Crystal  Symmetry  Theory  Remark  Result
BaCr$_2$P$_2$  I4/mmm  r²SCAN  -  bulk modulus 61 GPa
zinc-blende magnesium telluride  -  HSE06+D3  -  magnetic moment 0.00 μB/atom
MgPdCm$_2$O$_6$  P2$_1$/c  r²SCAN  -  nearest neighbours (Pd–O) 2.00 Å; nearest neighbours (Mg–O) 2.05 Å; nearest neighbours (Cm–O) 2.32 Å
Ca$_2$BiSb$_2$  Immm  r²SCAN+rVV10  -  bulk modulus 47 GPa
R-3c TeO3(01-12) on P63mc ZnO(10-10)  -  r²SCAN+rVV10  -  work of separation 1.58 J/m²; shortest distance across 1.88 Å; interface dipole 2.33 eV
Zr2Zn3In  Fmmm  r²SCAN  -  states at the Fermi level per eV per atom of its element (Zr 4d) 1.07; states at the Fermi level per eV per atom of its element (Zn 3d) 0.014; states at the Fermi level per eV per atom of its element (In 5s) 0.005; states at the Fermi level per eV per atom of its element (In 5p) 0.13
MgPb$_2$ZnTe$_4$  I$\bar{4}$  HSE06  -  formation energy -0.50 eV/atom
amorphous Si28Ga10Se62  -  r²SCAN+rVV10  a learned potential made the glass  electronic dielectric constant 5.46; static dielectric constant 7.62
Ba$_2$ScGaS$_5$  Cmc2$_1$  r²SCAN+rVV10  -  bulk over shear modulus 1.90; longitudinal sound speed 4.55 km/s; transverse sound speed 2.53 km/s; mean sound speed 2.82 km/s; Debye temperature 288 K; minimum lattice thermal conductivity 0.63 W/(m K)
Bi$_5$Ir$_3$Mo$_{12}$O$_{48}$  R3  r²SCAN  -  density 4.32 g/cm³; energy above competing phases 51 meV/atom; cohesive energy 5.27 eV/atom
NaLiMgS$_2$  P3m1  PBEsol  -  lowest optical phonon at the zone centre (negative if imaginary) 117.0 cm⁻¹; mean electronic relative permittivity 4.044; mean lattice thermal conductivity at 300 K 3.499 W/(m K); lattice thermal conductivity across the c axis at 300 K 4.173 W/(m K); lattice thermal conductivity along the c axis at 300 K 2.152 W/(m K); mean lattice thermal conductivity at 300 K with a single isotope of each element 3.517 W/(m K)
VRh2Ir  Amm2  r²SCAN  -  colour CIELAB (L*) 88; colour CIELAB (a*) -1; colour CIELAB (b*) -1; colour CIELAB (C*) 2